LaYSc2O6 in P4/mmm was studied in MACE-MPA-0 (machine-learned potential), where its unit cell volume (Z = 1) equals 132.4 Å³. Within r2SCAN+rVV10, PdICl in Pc is found to have a conventional cell volume (6 atoms) of 161.3 Å³. Within PBEsol, Mg4Te3Se in Amm2 is found to have a cell volume V (16 atoms) of 524.1 Å³. SiC in R3m was studied in optB88-vdW, where its volume of the unit cell (hexagonal axes, 12 atoms) equals 185.4 Å³. L11 CuPt in R-3m was studied in PBEsol, where its volume of the unit cell (hexagonal axes) equals 80.42 Å³ and its number of atoms in the cell equals 6. epsilon-FeSi in P213 was studied in PBE, where its cell volume (Z = 4) equals 87.83 Å³. CdAt3 in C2 was studied in r2SCAN, where its volume of the conventional unit cell (16 atoms) equals 775.7 Å³. Within r2SCAN, Gd5Te7 in C2/m is found to have a volume of the conventional unit cell of 796.1 Å³, a number of atoms in the cell of 24 and a volume per atom of 33.17 Å³. Within PET-MAD-S 1.6 (machine-learned potential), ZnGaAlO4 in R3m is found to have a volume of the conventional unit cell (hexagonal axes, 21 atoms) of 216.0 Å³. ZnHgCu2Br6 in C2 was studied in r2SCAN+rVV10, where its unit cell volume equals 532.2 Å³, its number of atoms in the cell equals 20 and its volume per atom equals 26.61 Å³. Within r2SCAN, ZnMgO2 in P-6m2 is found to have a volume of the unit cell (4 atoms) of 44.63 Å³. Ru2VTa3 in P4/mmm was studied in r2SCAN, where its cell volume V equals 93.78 Å³, its number of atoms in the cell equals 6 and its volume per atom equals 15.63 Å³. Within PBE+D3(BJ), ReTiS3Se in P3m1 is found to have a unit-cell volume (6 atoms) of 108.1 Å³. wurtzite CdS in P63mc was studied in LDA, where its cell volume V equals 95.95 Å³, its number of formula units Z equals 2 and its volume per atom equals 23.99 Å³. Within r2SCAN, Gd2Si2O7 in C2/m is found to have a conventional cell volume of 296.0 Å³, a number of formula units Z of 2 and a volume per atom of 13.46 Å³. Within PBEsol, HgZnSe2 in R3m is found to have a cell volume V (hexagonal axes, 24 atoms) of 611.6 Å³ and a volume per atom of 25.48 Å³. CdZn3SSe3 in R3m was studied in r2SCAN, where its volume of the conventional unit cell (hexagonal axes) equals 459.4 Å³, its number of atoms in the cell equals 24 and its volume per atom equals 19.14 Å³. HfTi2Al5 in I4/mmm was studied in r2SCAN, where its volume of the conventional unit cell equals 262.6 Å³ and its number of atoms in the cell equals 16. Al3Ag in Pm-3m was studied in PET-MAD-S 1.6 (machine-learned potential), where its volume of the conventional unit cell equals 64.37 Å³, its number of atoms in the cell equals 4 and its volume per atom equals 16.09 Å³. Within r2SCAN+rVV10, BiIn2Se in P-3m1 is found to have a unit-cell volume of 269.8 Å³, a number of formula units Z of 2 and a volume per atom of 33.73 Å³. AgSrO2 in Cmmm was studied in PBEsol, where its volume of the unit cell equals 240.0 Å³, its number of formula units Z equals 4 and its volume per atom equals 15.00 Å³. Within r2SCAN, TaPt in Pm-3m is found to have a unit-cell volume (2 atoms) of 33.70 Å³ and a volume per atom of 16.85 Å³. Within r2SCAN, NiAuPt4Co2 in P4mm is found to have a unit-cell volume of 112.8 Å³ and a number of formula units Z of 1. Sc3InGa2N6 in Cm was studied in MACE-MPA-0 (machine-learned potential), where its cell volume V equals 265.8 Å³, its number of atoms in the cell equals 24 and its volume per atom equals 11.08 Å³. Ba4N2BrI in R-3m was studied in r2SCANh, where its unit cell volume (hexagonal axes, 24 atoms) equals 732.7 Å³. Within r2SCAN, Ir3Cr2Ti in C2/m is found to have a unit-cell volume of 168.7 Å³ and a number of formula units Z of 2. Within PET-OMat-S (machine-learned potential), AlIn2Sb3 in C2221 is found to have a unit cell volume of 821.9 Å³ and a number of atoms in the cell of 24. Within r2SCAN, Mo2C in I4/mcm is found to have a unit cell volume of 140.6 Å³ and a number of atoms in the cell of 12. Cs6C32Te9 in Pmm2 was studied in r2SCAN+rVV10, where its unit cell volume equals 992.6 Å³ and its number of atoms in the cell equals 47. Within r2SCAN+D4, GeSe2S8O18F6 in P-1 is found to have a unit cell volume (35 atoms) of 543.2 Å³. Within PET-OMAD-S (machine-learned potential), PbBaTe2 in P4/mmm is found to have a conventional cell volume (4 atoms) of 152.0 Å³. Within r2SCAN, B19 AuTi in Pmma is found to have a unit cell volume (Z = 2) of 67.43 Å³.